First-principles data

Q: What does r²SCAN give for Sn₃Pd₂IrSc₃ in P6̄2m, #189 (remark: metallic, and in good metals electrons carry most of the heat)?
A: The B/G is 2.37, the longitudinal wave speed cL is 4.70 km s⁻¹, the transverse elastic wave velocity vt is 2.44 km s⁻¹, the average speed of sound is 2.73 km s⁻¹, the Debye temperature θD is 303 K and the κph,min is 0.74 W/(m·K).

Q: What does HSE give for As on Si's site next to Be on Si's site in 4H-SiC in P63mc (remark: at or just beyond a band edge in HSE06)?
A: The (+1/0) defect level above the top of the valence band is -0.08 eV and the donor ionization energy (+1/0) is 3.22 eV.

Task: estimate the r²SCAN result for Pd8Bi4S in Pmm2.
Answer: average Pd Bader charge -0.21 e, average Bi Bader charge 0.53 e and average S Bader charge -0.48 e

Q: What does rVV10 give for V₂WHf₂Se₁₀ in P3̄m1, #164?
A: The frequency of the lowest Γ-point optical mode (negative values denote imaginary frequencies) is 14.82 cm-1.

Q: What does HSEsol give for Al₆Co₅ in Immm, #71?
A: The V/N is 11.7 Å³/atom.

Task: estimate the HSE result for NbTi₃CN₃ in P4/mmm, #123.
Answer: frequency of the lowest Γ-point optical mode (negative values denote imaginary frequencies) 229.5 cm-1

Task: estimate the r²SCAN result for Pt₇ScBa₂As₃ in I4̄m2, #119.
Answer: Ba 5d partial density of states at the Fermi level per eV per Ba atom 0.20, Sc 3d partial density of states at the Fermi level per eV per Sc atom 0.13, Pt 5d partial density of states at the Fermi level per eV per Pt atom 0.38, As 4s partial density of states at the Fermi level per eV per As atom 0.027 and As 4p partial density of states at the Fermi level per eV per As atom 0.39

Q: What does r²SCAN give for Te_Cl (next to 1 Na and 1 Sc) in In₂ScNaCl₆ in R3, #146 (1 out of 18)?
A: The relative change in mean atomic volume is -0.365 %.

Q: What does r2SCAN+SOC give for negative charge carriers (e⁻) in ZnAgYF₆ in P3̄1c, #163?
A: The S (600 K, doping 1e+18 cm⁻³) is -506 μV K⁻¹, the S (600 K, doping 1e+19 cm⁻³) is -310 μV K⁻¹ and the S (600 K, doping 1e+20 cm⁻³) is -135 μV K⁻¹.

Task: estimate the r2SCAN+rVV10 result for TlNaGeCl₄ in P2₁/m, #11.
Answer: V/N 28.2 Å³/atom

Task: estimate the r2SCAN+rVV10 result for AgMg(110) on MgSiN2(100) (β-NaFeO2 structure) (remark: this method failed its lab check).
Answer: work of separation 1.79 J m-2, Wad (capped at 2γ_metal) 1.79 J m-2 and Young contact angle θY 50 °

Q: What does r²SCAN give for In₅CoTm in P4/mmm, #123?
A: The V/N is 21.6 Å³/atom.

Task: estimate the r²SCAN result for Ge migration by the vacancy mechanism in NiSi2 in Fm-3m (fluorite-type, on Si's site, paired with a vacancy of Si).
Answer: three-dimensional migration energy 1.42 eV and highest solute-jump saddle-point energy Esp 1.01 eV

Task: estimate the r2SCAN+U result for Mn₂PbF₈ in I4̄2m, #121.
Answer: energy separation between the spin-up and spin-down valence band maxima 1.35 eV and fully spin-polarised energy range at the bottom of the conduction band 2.13 eV

Q: What does HSE give for As_Si-Mg_Si in α-quartz silica (remark: the host may rearrange around As_Si–Mg_Si(+2); shallow levels aren't counted)?
A: The upper limit of the stable charge-state range is 2 e.

Q: What does r²SCAN give for Fe₁₇Y₂C₂ in C2/m, #12?
A: The magnetisation μ0M is 1.81 T and the Fermi-level spin polarization is 19 %.

Q: What does MACE-MPA-0 (machine-learned potential) give for BiSc₃Te₅Se in P2₁/m, #11?
A: The V/N is 31.2 Å³/atom.

Task: estimate the r²SCAN result for Au₂PtSc in P4mm, #99.
Answer: interband contribution to ε2 at 0.5 eV 0.31, interband contribution to ε2 at 0.75 eV 5.8, interband contribution to ε2 at 1 eV 12, interband contribution to ε2 at 1.25 eV 16, interband contribution to ε2 at 1.5 eV 15 and interband contribution to ε2 at 2 eV 16

Q: What does SevenNet-0 (machine-learned potential) give for Li2TlAsO4 in I-42m?
A: The frequency of the lowest Γ-point optical mode (negative values denote imaginary frequencies) is 59.76 cm-1.

Task: estimate the HSE result for C₁₆H₁₃NO₃ in P1̄, #2.
Answer: calculated minimum vertical gap between the valence and conduction bands 2.62 eV and calculated electronic band gap Eg with SOC included 2.56 eV

Task: estimate the r²SCAN result for AlZnTiHf in P4mm, #99.
Answer: Hf 5d partial density of states at the Fermi level per eV per Hf atom 0.93, Ti 3d partial density of states at the Fermi level per eV per Ti atom 0.88, Zn 3d partial density of states at the Fermi level per eV per Zn atom 0.016 and Al 3p partial density of states at the Fermi level per eV per Al atom 0.15

Q: What does r²SCAN give for GaAuLa in Pnma, #62?
A: The interband contribution to ε2 at 3 eV is 8.4 and the interband contribution to ε2 at 5 eV is 8.3.

Task: estimate the HSEsol result for SnAlLiSe₄ in I4̄, #82.
Answer: calculated Eg 2.87 eV

Q: What does PET-OMat-S+D3(BJ) (machine-learned potential) give for InScYN₃ in Imm2, #44?
A: The frequency of the lowest Γ-point optical mode (negative values denote imaginary frequencies) is 123.9 cm-1.